Simulation summary

OFR2 predicts that Sc<sub>2</sub>Mo<sub>2</sub>BC<sub>2</sub> [P1] (remark: doubtful: it includes the strain energy of another functional's geometry) has an energy of mixing from Sc2Mo2C3 and Sc2Mo2B3 in the C2/m structure of 20.39 meV/atom.